{"compound": "Cr1 Li2 O4 V1", "space_group": "C2/m, no. 12", "method": "r²SCAN+U", "effective density of states in the valence band at 300 K [cm⁻³]": 4.3e+20, "VB1–VB2 splitting in the spin channel of the VBM [eV]": 0.12, "energy offset to the valence-band maximum of the other spin channel [eV]": 0.74}
{"compound": "Cl6 Li3 V1", "space_group": "C2, no. 5", "method": "r²SCAN+U", "effective density of states in the valence band at 300 K [cm⁻³]": 1.6e+20, "VB1–VB2 splitting in the spin channel of the VBM [eV]": 0.11, "energy offset to the valence-band maximum of the other spin channel [eV]": 0.92}
{"compound": "Cl6 Co1 Rb1 Sc1", "space_group": "C2, no. 5", "method": "r²SCAN+U+rVV10", "effective density of states in the valence band at 300 K [cm⁻³]": 3.4e+20, "VB1–VB2 splitting in the spin channel of the VBM [eV]": 0.01, "energy offset to the valence-band maximum of the other spin channel [eV]": 0.07}
{"compound": "F3 Mn1", "space_group": "P-1, no. 2", "method": "r²SCAN+U", "effective density of states in the valence band at 300 K [cm⁻³]": 6e+19, "VB1–VB2 splitting in the spin channel of the VBM [eV]": 0.00, "energy offset to the valence-band maximum of the other spin channel [eV]": 2.60}
{"compound": "F6 Fr2 Ni1 Rb1", "space_group": "I4/mmm, no. 139", "method": "r²SCAN+U", "effective density of states in the valence band at 300 K [cm⁻³]": 5.1e+20, "VB1–VB2 splitting in the spin channel of the VBM [eV]": 0.78, "energy offset to the valence-band maximum of the other spin channel [eV]": 0.72}
{"compound": "Au1 Cl6 Cu1 Rb1", "space_group": "P1, no. 1", "method": "r²SCAN+rVV10", "effective density of states in the valence band at 300 K [cm⁻³]": 7.8e+20, "VB1–VB2 splitting in the spin channel of the VBM [eV]": 0.27, "energy offset to the valence-band maximum of the other spin channel [eV]": 0.17}
{"compound": "Cl6 Cs1 Li1 Pu1", "space_group": "P-31c, no. 163", "method": "r²SCAN+rVV10", "effective density of states in the valence band at 300 K [cm⁻³]": 3e+20, "VB1–VB2 splitting in the spin channel of the VBM [eV]": 0.00, "energy offset to the valence-band maximum of the other spin channel [eV]": 0.80}
{"compound": "K4AmO4", "space_group": "C2/m", "method": "DFT (r2SCAN)", "effective density of states in the valence band at 300 K [cm⁻³]": 1.4e+20, "VB1–VB2 splitting in the spin channel of the VBM [eV]": 0.88, "energy offset to the valence-band maximum of the other spin channel [eV]": 1.86}
{"compound": "Ag1 Ca1 Cu2 F8", "space_group": "I-4, no. 82", "method": "DFT (r2SCAN)", "effective density of states in the valence band at 300 K [cm⁻³]": 4e+21, "VB1–VB2 splitting in the spin channel of the VBM [eV]": 0.00, "energy offset to the valence-band maximum of the other spin channel [eV]": 0.10}
{"compound": "CaMn2HfO6", "space_group": "R3", "method": "r²SCAN+U", "effective density of states in the valence band at 300 K [cm⁻³]": 7.4e+19, "VB1–VB2 splitting in the spin channel of the VBM [eV]": 0.27, "energy offset to the valence-band maximum of the other spin channel [eV]": 1.87}
{"compound": "Ir1 O4 Rb2 Tl1", "space_group": "I-4m2, no. 119", "method": "DFT (r2SCAN)", "effective density of states in the valence band at 300 K [cm⁻³]": 1.8e+20, "VB1–VB2 splitting in the spin channel of the VBM [eV]": 0.03, "energy offset to the valence-band maximum of the other spin channel [eV]": 1.03}
{"compound": "Eu1 K2 Mg1 Sb2", "space_group": "Pmc2_1, no. 26", "method": "r²SCAN+rVV10", "effective density of states in the valence band at 300 K [cm⁻³]": 1.7e+20, "VB1–VB2 splitting in the spin channel of the VBM [eV]": 0.02, "energy offset to the valence-band maximum of the other spin channel [eV]": 0.96}
{"compound": "F1 O4 P1 V1", "space_group": "P-1, no. 2", "method": "r²SCAN+U", "effective density of states in the valence band at 300 K [cm⁻³]": 6e+20, "VB1–VB2 splitting in the spin channel of the VBM [eV]": 0.27, "energy offset to the valence-band maximum of the other spin channel [eV]": 0.90}
{"compound": "Eu1 Ge1 O6 Sb1", "space_group": "P312, no. 149", "method": "DFT (r2SCAN)", "effective density of states in the valence band at 300 K [cm⁻³]": 2.3e+20, "VB1–VB2 splitting in the spin channel of the VBM [eV]": 0.00, "energy offset to the valence-band maximum of the other spin channel [eV]": 0.34}
{"compound": "Bi1 Np3 Rb4 Te8", "space_group": "R-3m, no. 166", "method": "r²SCAN+rVV10", "effective density of states in the valence band at 300 K [cm⁻³]": 2.7e+19, "VB1–VB2 splitting in the spin channel of the VBM [eV]": 0.20, "energy offset to the valence-band maximum of the other spin channel [eV]": 0.26}
{"compound": "Ac1 Cr1 Mo1 O6", "space_group": "P312, no. 149", "method": "r²SCAN+U", "effective density of states in the valence band at 300 K [cm⁻³]": 6.4e+19, "VB1–VB2 splitting in the spin channel of the VBM [eV]": 0.26, "energy offset to the valence-band maximum of the other spin channel [eV]": 1.37}
{"compound": "Ca1 Cl6 Cr1 Rb1", "space_group": "P-31c, no. 163", "method": "r²SCAN+U+rVV10", "effective density of states in the valence band at 300 K [cm⁻³]": 8e+20, "VB1–VB2 splitting in the spin channel of the VBM [eV]": 0.00, "energy offset to the valence-band maximum of the other spin channel [eV]": 0.28}
{"compound": "CaMg14CrO16", "space_group": "Pmmm", "method": "r²SCAN+U", "effective density of states in the valence band at 300 K [cm⁻³]": 2.9e+20, "VB1–VB2 splitting in the spin channel of the VBM [eV]": 1.37}
{"compound": "Na2 Ni1 Np1 O6", "space_group": "I4/mmm, no. 139", "method": "r²SCAN+U", "effective density of states in the valence band at 300 K [cm⁻³]": 1.5e+20, "VB1–VB2 splitting in the spin channel of the VBM [eV]": 0.61, "energy offset to the valence-band maximum of the other spin channel [eV]": 0.38}
{"compound": "O6 U1 V2", "space_group": "P4_2/mnm, no. 136", "method": "r²SCAN+U", "effective density of states in the valence band at 300 K [cm⁻³]": 3.5e+20, "VB1–VB2 splitting in the spin channel of the VBM [eV]": 0.00, "energy offset to the valence-band maximum of the other spin channel [eV]": 1.77}
{"compound": "Rb2BaNpS4", "space_group": "P2/m", "method": "r²SCAN+rVV10", "effective density of states in the valence band at 300 K [cm⁻³]": 3.8e+19, "VB1–VB2 splitting in the spin channel of the VBM [eV]": 0.17, "energy offset to the valence-band maximum of the other spin channel [eV]": 0.61}
{"compound": "trirutile-type Li2MoF6", "method": "r²SCAN+U", "effective density of states in the valence band at 300 K [cm⁻³]": 3.2e+20, "VB1–VB2 splitting in the spin channel of the VBM [eV]": 0.00, "energy offset to the valence-band maximum of the other spin channel [eV]": 2.72}
{"compound": "Dy2Co(SO4)2(TeO3)2", "space_group": "P-1", "method": "r²SCAN+U", "effective density of states in the valence band at 300 K [cm⁻³]": 5.2e+20, "VB1–VB2 splitting in the spin channel of the VBM [eV]": 0.07, "energy offset to the valence-band maximum of the other spin channel [eV]": 0.04}
{"compound": "Cl4 Hg1 Mn1", "space_group": "R-3m, no. 166", "method": "r²SCAN+U+rVV10", "effective density of states in the valence band at 300 K [cm⁻³]": 2e+20, "VB1–VB2 splitting in the spin channel of the VBM [eV]": 0.00, "energy offset to the valence-band maximum of the other spin channel [eV]": 0.42}
{"compound": "TlPb2PuCl8", "space_group": "Pmmm", "method": "r²SCAN+rVV10", "effective density of states in the valence band at 300 K [cm⁻³]": 4e+20, "VB1–VB2 splitting in the spin channel of the VBM [eV]": 0.26, "energy offset to the valence-band maximum of the other spin channel [eV]": 0.93}
{"compound": "Na3Ir2O6", "space_group": "R-3", "method": "DFT (r2SCAN)", "effective density of states in the valence band at 300 K [cm⁻³]": 1e+20, "VB1–VB2 splitting in the spin channel of the VBM [eV]": 0.00, "energy offset to the valence-band maximum of the other spin channel [eV]": 0.07}
{"compound": "Cs2 F6 Gd1 Tl1", "space_group": "Fm-3m, no. 225", "method": "DFT (r2SCAN)", "effective density of states in the valence band at 300 K [cm⁻³]": 4.7e+19, "VB1–VB2 splitting in the spin channel of the VBM [eV]": 1.36, "energy offset to the valence-band maximum of the other spin channel [eV]": 0.14}
{"compound": "Tl2SrCrCl6", "space_group": "P-1", "method": "r²SCAN+U+rVV10", "effective density of states in the valence band at 300 K [cm⁻³]": 2.3e+20, "VB1–VB2 splitting in the spin channel of the VBM [eV]": 0.90, "energy offset to the valence-band maximum of the other spin channel [eV]": 2.00}
{"compound": "Cr1 Nd1 O1 S2", "space_group": "C2/m, no. 12", "method": "DFT (r2SCAN)", "effective density of states in the valence band at 300 K [cm⁻³]": 7.3e+18, "VB1–VB2 splitting in the spin channel of the VBM [eV]": 0.67, "energy offset to the valence-band maximum of the other spin channel [eV]": 0.06}
{"compound": "C4H4CuO6", "space_group": "P2_12_12, no. 18", "method": "r²SCAN+rVV10", "effective density of states in the valence band at 300 K [cm⁻³]": 2e+20, "VB1–VB2 splitting in the spin channel of the VBM [eV]": 0.00, "energy offset to the valence-band maximum of the other spin channel [eV]": 0.43}
{"compound": "Ag3 F6 Ru1", "space_group": "P2_1/c, no. 14", "method": "DFT (r2SCAN)", "effective density of states in the valence band at 300 K [cm⁻³]": 1.3e+21, "VB1–VB2 splitting in the spin channel of the VBM [eV]": 0.00, "energy offset to the valence-band maximum of the other spin channel [eV]": 0.34}
{"compound": "Co1 O6 Pu1 Zn1", "space_group": "P-31c, no. 163", "method": "r²SCAN+U", "effective density of states in the valence band at 300 K [cm⁻³]": 1e+21, "VB1–VB2 splitting in the spin channel of the VBM [eV]": 0.00, "energy offset to the valence-band maximum of the other spin channel [eV]": 0.00}